Simulation summary

We ran r²SCAN on β-Tl₂TeO₃ and found that its total spin moment is 0.00 μB/formula unit.
We ran optB86b-vdW on CdFe₂O₄ spinel ferrite (remark: in its own antiferromagnetic order) and found that its total spin moment is 0.00 μB/formula unit.
We ran r²SCAN on V₆CoRu₅ [Immm] and found that its total spin moment is 5.91 μB/formula unit.
We ran r2SCAN+rVV10 on CsRb(O₂)Cl [Cm] and found that its total spin moment is 1.0 μB/formula unit.
When MnCuAl₂ [P4/mmm] is calculated with LDA+SOC (remark: other calculations of this phase find no net moment), the total spin moment is 2.00 μB/formula unit.
We ran r²SCAN on LiBaAlF₆ [F4̄3m] and found that its total spin moment is 0.00 μB/formula unit.
We ran r2SCAN+rVV10 on BaIBr [P6̄2m] and found that its total spin moment is 0.00 μB/formula unit.
When Cs5Ce2F12 [C2/m] is calculated with r2SCAN+U, the total spin moment is 1.00 μB/formula unit.
When Sr₂PaN₃ [C2/m] is calculated with r2SCANh, the total spin moment is 0.00 μB/formula unit.
We ran r²SCAN on Ba₂LuSi₂O₂S₄F₃ [P4/mmm] and found that its total spin moment is 0.00 μB/formula unit.
When Sc₄Sn₂N [I4/mmm] is calculated with r²SCAN, the total spin moment is 0.62 μB/formula unit.
We ran r²SCAN on Ti₅AuZn₆ [Immm] and found that its total spin moment is 0.98 μB/formula unit.
When GeSiN₂S [Pca2₁] is calculated with r2SCAN+rVV10, the total spin moment is 0.00 μB/formula unit.
We ran r²SCAN on LaCoGa₆ [P4/mmm] and found that its total spin moment is 0.00 μB/formula unit.
When ReMnIr₂ [P4/mmm] is calculated with r²SCAN, the total spin moment is 0.00 μB/formula unit.
We ran r²SCAN on NaTaN2 [R3] and found that its total spin moment is 0.00 μB/formula unit.